1. Bi$_{2}$SnTe$_{4}$ [R$\bar{3}$m], T/K = 300: r²SCAN+rVV10 cubic anharmonicity of the forces at classical thermal amplitudes as a percentage of the harmonic term 22, four-phonon scattering as a percentage of all scattering of heat-carrying phonons 10, percentage contribution of tunneling to thermal conductivity 13
2. BaDyFe$_{4}$O$_{7}$ [P1], T/K = 300: r²SCAN+U cubic anharmonicity of the forces at classical thermal amplitudes as a percentage of the harmonic term 22, four-phonon scattering as a percentage of all scattering of heat-carrying phonons 18, percentage contribution of tunneling to thermal conductivity 35
3. BCaFrO$_{3}$ [P2$_{1}$3], T/K = 300: r2SCAN cubic anharmonicity of the forces at classical thermal amplitudes as a percentage of the harmonic term 15
4. Ge$_{3}$SiTi$_{2}$ [C222$_{1}$], T/K = 300: r2SCAN cubic anharmonicity of the forces at classical thermal amplitudes as a percentage of the harmonic term 15, four-phonon scattering as a percentage of all scattering of heat-carrying phonons 4, percentage contribution of tunneling to thermal conductivity 2